First-principles data

Crystal, Space group, System, Method, Remark, Result
tetragonal HfNb2Si2, "P4/mbm, tetragonal", "(100) surface, film thickness 3.4 Å", PBEsol+DMFT, -, Sommerfeld constant 23.330 mJ/(mol K²)
tetragonal Ni2CuIn, "P4/mmm, tetragonal", -, PBEsol+DMFT, -, Sommerfeld constant 3.496 mJ/(mol K²)
cubic Co4Hf3Ga, "Im-3m, cubic", -, PBEsol+DMFT, -, Sommerfeld constant 34.968 mJ/(mol K²)
amorphous Nb50Hf25La25 oxide, -, -, r²SCAN+rVV10, a learned potential made the glass, S_vib at T = 300 K 2.53 k_B per atom; zero-point vibrational energy 66.7 meV/atom